First-principles data

At the r²SCAN level, KSi3AsSe5 (space group P1) shows a volumetric mass density of 3.70 g cm⁻³, a formation energy with respect to competing phases of 49 meV/atom and a cohesive energy of 3.64 eV/atom.

According to PBE, B2 ZrCu has a volumetric mass density of 7.33 g cm⁻³, a formation energy with respect to competing phases of 52 meV/atom, a cohesive energy of 4.98 eV/atom and a DOS at the Fermi level of 1.33 per eV per atom. Measurements on ZrCu (amorphous) find a density of 7.3 g/cm³ (metallic glass).

According to r2SCAN+rVV10, against HSE06's band edges, Tl on Pb's site in PbThI6 (space group P-31c) has an acceptor ionization energy ΔE_A from the valence band edge of 1.25 eV and a depth of the defect's deepest level from the nearer band edge of 1.25 eV.

At the r2SCAN+rVV10 level, orthorhombic Rb2Au3Tl (space group Pmma, #51) shows a volumetric mass density of 9.30 g cm⁻³, a formation energy with respect to competing phases of -25 meV/atom, a cohesive energy of 2.86 eV/atom and a DOS at the Fermi level of 0.09 per eV per atom.

According to r²SCAN, ZnCl2 (space group Pbcn) has a net magnetization of 0.00 μB per atom.

According to r²SCAN, Cu3TiO4 (space group P-1) has a bulk elastic modulus of 106 GPa.

At the HSE06 level, monoclinic Te7SCl2 (space group Cm, #8) shows a calculated band gap of 1.25 eV.

At the r²SCAN level, GdMg2P2 (space group P-3m1) shows a formation energy from the elements of -1.08 eV/atom.